Calculated properties

Within WC, RuZr2Ti in #139 is found to have a DOS within ~0.2 eV of EF of 1.054 states/eV per atom.
Holes in AgGa2AsSe2 in I-4m2 was studied in HSE06+SOC, where its Seebeck coefficient (1e+18 cm⁻³ doping, 900 K) equals 576 uV/K, its Seebeck coefficient (1e+19 cm⁻³ doping, 900 K) equals 482 uV/K, its Seebeck coefficient (1e+20 cm⁻³ doping, 900 K) equals 293 uV/K and its Seebeck coefficient (1e+21 cm⁻³ doping, 900 K) equals 137 uV/K.
Within HSE06+SOC, free carriers (electrons) in SnBi3Ag3Se8 in #166 is found to have a largest ratio of power factor to scattering time at 300 K with a thermopower of at least 100 μV/K in magnitude of 10 ×10¹⁰ W/(m K² s).
Zn4SSeTe2 in Cm (-3% uniaxial strain along [010]) was studied in HSE06, where its wavenumber of the lowest-lying optical phonon at the Brillouin zone centre (negative if imaginary) equals 49.76 cm-1.
Zr4C2Bi in #166 was studied in r2SCAN, where its electronic density of states at the Fermi level N(EF) equals 0.43 per eV per atom.
TiRb3OF5 in #107 was studied in r2SCAN shifted to the HSE06 gap, where its photon energy at which the direct absorption coefficient reaches 1 μm⁻¹ equals 6.31 eV, its computed absorption onset relative to the band gap equals 0.08 eV, its photon energy at which the direct absorption coefficient reaches 10 μm⁻¹ equals 7.05 eV, its 589 nm absorption coefficient due to k-conserving transitions equals 0.00 per μm and its η_max of an ideal 0.5 μm thick solar cell (direct transitions only) equals 0.0 %.
rubidium 2-thiobarbiturate in #12 was studied in r2SCAN shifted to the HSE06 gap, where its photon energy at which the direct absorption coefficient reaches 1 μm⁻¹ equals 3.99 eV, its computed absorption onset relative to the band gap equals 0.01 eV, its photon energy at which the direct absorption coefficient reaches 10 μm⁻¹ equals 4.03 eV, its 589 nm absorption coefficient due to k-conserving transitions equals 0.00 per μm and its η_max of an ideal 0.5 μm thick solar cell (direct transitions only) equals 0.0 %.
Free carriers (electrons) in Ag2SrGeS4 in #23 was studied in r2SCAN+SOC (remark: The undoped crystal's own electrons and holes change the coefficient by 10 μV/K or more up to 10¹⁸ per cm³ at 900 K, and the second set's often at heavier doping and lower temperature too. Those values hang on the gap, and on giving electrons and holes the same relaxation time. r2SCAN usually makes a gap too narrow. HSE06 gives these bands a gap of 1.41 eV), where its Seebeck coefficient (1e+18 cm⁻³ doping, 900 K) equals -503 uV/K, its Seebeck coefficient (1e+19 cm⁻³ doping, 900 K) equals -336 uV/K, its Seebeck coefficient (1e+20 cm⁻³ doping, 900 K) equals -176 uV/K and its Seebeck coefficient (1e+21 cm⁻³ doping, 900 K) equals -86 uV/K.